[PET-OMat-S (machine-learned potential)] ZrNb2Si2C5 (P3m1): unit cell volume = 133.0 Å³, number of atoms in the cell = 10
[DFT-r2SCAN] Ba4OF6 (P-42m): volume of the conventional unit cell (Z = 1) = 235.3 Å³